DFT results

Formula, Space group, Method, Remark, Result
monoclinic Bi3 S6 Sc1, P21/m, r2SCAN + spin-orbit coupling, "The undoped crystal's own electrons and holes change the coefficient by 10 μV/K or more up to 10¹⁹ per cm³ at 900 K, and the second set's often at heavier doping and lower temperature too. Those values hang on the gap, and on giving electrons and holes the same relaxation time. r2SCAN usually makes a gap too narrow. HSE06 gives these bands a gap of 1.07 eV", intrinsic thermopower along the most conductive direction at 600 K -449 μV/K; intrinsic thermopower along the most conductive direction at 900 K -337 μV/K; intrinsic thermopower along the second most conductive direction at 600 K 75 μV/K; intrinsic thermopower along the second most conductive direction at 900 K 75 μV/K; intrinsic thermopower along the third most conductive direction at 600 K 115 μV/K; intrinsic thermopower along the third most conductive direction at 900 K 92 μV/K
Bi4In2S9, P-3c1, HSE06 + spin-orbit coupling, -, intrinsic S at 600 K -194 μV/K; intrinsic S at 900 K -119 μV/K